Computed values

| formula | space group | system | theory | remark | result |
|---|---|---|---|---|---|
| Rb3EuV2O8 | P-3m1, trigonal | - | r2SCAN | - | electron effective mass 19.00 mₑ |
| BaMg2ZnGa | I4mm, tetragonal | - | r2SCAN | - | reflectance at a wavelength of 450 nm 56 %; reflectance at a wavelength of 550 nm 62 %; reflectance at a wavelength of 633 nm 62 %; reflectance at a wavelength of 650 nm 61 % |
| CuC2N3 | Cmcm | interstitial H | HSE06 | - | trap level E_t − E_v (+/0) 1.28 eV; trap depth E_c − E_t (+/0) 2.12 eV; trap level E_t − E_v (0/-) 1.80 eV; trap depth E_c − E_t (0/-) 1.60 eV |
| P2/c InNbO4(010) on R-3m Ba2PCl(0001) | - | - | r2SCAN+rVV10 with HSE06 band edges | - | valence band offset ΔE_v (positive if lower in Ba2PCl) -3.83 eV; conduction band offset ΔE_c (positive if lower in Ba2PCl) -0.776 eV |
| Cd5ZnS5Te | P3m1, trigonal | Hg_Cd (site 3 of 5), 1 of 20 replaced | PBEsol | - | substitutional energy 0.90 eV |
| BaTiTeO6 | P312, trigonal | - | r2SCAN | signs depend on the cell's orientation | electrooptic constant r22 -4.13 pm/V; electrooptic constant r41 0.81 pm/V |
| EuAcPd4 | F-43m, cubic | - | r2SCAN | - | magnetic moment 1.20 μ_B/atom |
| zinc-blende indium(III) phosphide | F-43m, cubic | S_P–N_P | HSE06 | - | pairing energy (Fermi energy at the valence band edge, positive = bound) 0.02 eV; pairing energy (Fermi energy at mid-gap, positive = bound) 0.02 eV; pairing energy (Fermi energy at the conduction band edge, positive = bound) 0.02 eV; pairing energy (neutral pair from neutral constituents, positive = bound) 0.02 eV |
| Rb2TiBr2Cl4 | I4/mmm, tetragonal | - | r2SCAN+rVV10 | - | volume per atom 28.2 Å³/atom |
| Ba4Al5 | P63/mmc, hexagonal | - | r2SCAN | - | mean linear CTE at 300 K 17.0 ppm/K; coefficient of thermal expansion at 300 K in the full quasiharmonic approximation 18.4 ppm/K; mode-averaged Grüneisen parameter ⟨γ⟩ at T = 300 K 1.18; thermal pressure slope α_V·K_T at 300 K 1.5 MPa/K; zero-point lattice expansion ΔV/V 0.52 % of volume; 300 K volume 32.62 Å³/atom |
| La8Rh5Pd | I-4, tetragonal | - | r2SCAN | - | orbital-resolved DOS at E_F for La 5d (eV⁻¹ per La atom) 0.68; orbital-resolved DOS at E_F for La 4f (eV⁻¹ per La atom) 0.066; orbital-resolved DOS at E_F for Rh 4d (eV⁻¹ per Rh atom) 0.18; orbital-resolved DOS at E_F for Pd 4d (eV⁻¹ per Pd atom) 0.077 |
| MgIr2In | Fm-3m | - | r2SCAN | - | minimum iridium–indium bond distance d_min 2.73 Å; minimum magnesium–iridium bond distance d_min 2.73 Å |
| TiSe | P21/m | - | r2SCAN+rVV10 | - | reflectance at a wavelength of 450 nm 29 %; reflectance at a wavelength of 550 nm 44 %; reflectance at a wavelength of 633 nm 49 %; reflectance at a wavelength of 650 nm 48 % |
| CoPd2 | Cmcm | - | MACE-MPA-0 (machine-learned potential) | - | volume per atom 14.2 Å³/atom |
| pyrope (Mg3Al2Si3O12) | - | - | r2SCAN | - | magnetic moment 0.00 μ_B/atom |
| Hf2Zr4C3P3 | C2/c, monoclinic | - | r2SCAN | - | electronic density of states at the Fermi level N(E_F) 0.41 per eV per atom |
| Sr2Ca2Co3FeO12 | Pm | - | HSE06 | - | computed E_g (one spin channel) 1.54 eV |
| Fm-3m Pt(110) on an I-42d ZnCN2(110) substrate | - | - | r2SCAN+rVV10 | this method failed a lab check: work of separation | interface separation energy 1.18 J m-2 |
| MgFeCoP2 | I-4m2, tetragonal | - | r2SCAN | - | orbital-resolved DOS at E_F for Fe 3d (eV⁻¹ per Fe atom) 0.60; orbital-resolved DOS at E_F for Co 3d (eV⁻¹ per Co atom) 0.35; orbital-resolved DOS at E_F for P 3p (eV⁻¹ per P atom) 0.14 |
| CsNaTe | P4/nmm, tetragonal | Cs_i, in the growth regime where the defect forms most readily | r2SCAN+rVV10 with HSE06 band edges | - | midgap formation energy 0.34 eV |
| MgTiPdAu | F-43m, cubic | - | r2SCAN | - | interband ε_2 at 0.5 eV 74; interband ε_2 at 0.75 eV 28; interband ε_2 at 1 eV 19; interband ε_2 at 1.25 eV 17; interband ε_2 at 1.5 eV 15; interband ε_2 at 2 eV 14 |
| HfPdZn11 | C2/m | - | r2SCAN | - | Fermi-level DOS including spin-orbit effects 0.25 per eV per atom |
| Si3F10 | P1, triclinic | - | HSE06 | - | magnetic moment 0.00 μ_B/atom |
| Au4Ga3Sn3 | P3m1, trigonal | - | r2SCAN | - | interband ε_2 at 3 eV 9.6; interband ε_2 at 5 eV 4.4 |
| ScTi2AuN | P4/mmm, tetragonal | - | r2SCAN | - | reflectance at a wavelength of 450 nm 52 %; reflectance at a wavelength of 550 nm 51 %; reflectance at a wavelength of 633 nm 49 %; reflectance at a wavelength of 650 nm 50 % |
| ZrMoS4 | Pm | -1.5% biaxial strain in the (001) plane | LDA | - | density of electronic states g(E) within roughly 0.2 eV on either side of the Fermi level 0.612 states/eV per atom; strain energy per atom 5.721 meV/atom; mean in-plane normal stress in the tension-positive convention -3.499 GPa |
| Ba2Cu2RuO6 | C2/m, monoclinic | - | r2SCAN | - | ρ 6.39 g/cc |
| tantala (Ta2O5) | Cm, monoclinic | - | r2SCAN | signs depend on the cell's orientation | d33 coefficient for second-harmonic generation 2.73 pm/V; d31 coefficient for second-harmonic generation 1.22 pm/V; d11 coefficient for second-harmonic generation 1.18 pm/V; d32 coefficient for second-harmonic generation 0.76 pm/V; d13 coefficient for second-harmonic generation -0.09 pm/V; d12 coefficient for second-harmonic generation 0.01 pm/V |
| laurionite-type strontium hydroxide iodide | - | - | r2SCAN, without spin-orbit coupling, over all directions | - | electron effective mass 0.33 mₑ |
| CdTiGeO5 | C2/c, monoclinic | - | r2SCAN | - | mean Bader charge on cadmium atoms 1.41 e; mean Bader charge on titanium atoms 2.40 e; mean Bader charge on germanium atoms 2.47 e; mean Bader charge on oxygen atoms -1.26 e |
| MnPd5Au2 | Pbam, orthorhombic | - | r2SCAN | - | electronic density of states at the Fermi level N(E_F) 0.54 per eV per atom |
| Sr2AgAuAs2 | P-6m2 | - | r2SCAN+rVV10 | - | strontium electric field gradient (V_zz) -0.17 ×10²¹ V/m²; asymmetry parameter η of the Sr EFG tensor 0.00; magnitude of the Sr quadrupole coupling constant 1.22 MHz; highest ν_NQR(Sr) 0.203 MHz; silver electric field gradient (V_zz) 21.2 ×10²¹ V/m²; asymmetry parameter η of the Ag EFG tensor 0.00 |